First-principles data

With r²SCAN+rVV10, we obtain for Pb4GdTe5 [C2/m] (remark: the magnetic order is undecided) a magnetic moment per formula unit of 6.71 μB.
Calculations on K5Sr3Nb4Mo4O24 [C2] with DFT-PBEsol yield a magnetic moment per formula unit of 0.00 μB.
Calculations on Al8Sb3As5 [P-42m] with r²SCAN+rVV10 yield a magnetic moment per formula unit of 0.00 μB.
Calculations on CuBC4N4 [P-43m] with r²SCAN+rVV10 yield a magnetic moment per formula unit of 0.00 μB.
Calculations on NbOBr2 [C2] with r²SCAN+D4 yield a magnetic moment per formula unit of 0.00 μB.
Calculations on BaPtBi [P6_3/mmc] with r²SCAN+rVV10 (remark: the magnetic order is undecided) yield a magnetic moment per formula unit of 0.26 μB.
With DFT-r2SCAN, we obtain for TaPd9Sn2 [P4/mmm] a magnetic moment per formula unit of 0.00 μB.
Calculations on Na2IrNi [R3m] with PBEsol+SOC (remark: another spin order may be lower) yield a magnetic moment per formula unit of 0.99 μB.
Calculations on YPO4 [P-62m] with DFT-r2SCAN yield a magnetic moment per formula unit of 0.00 μB.
With r²SCAN+rVV10, we obtain for Pd2SnBi2 [P-3m1] a magnetic moment per formula unit of 0.00 μB.
With r²SCAN+rVV10, we obtain for H2O [I41/amd] a magnetic moment per formula unit of 0.00 μB.
With DFT-r2SCAN, we obtain for Cu24Ti4OsMo3Se32 [I-42m] (remark: the magnetic order is undecided) a magnetic moment per formula unit of 0.00 μB.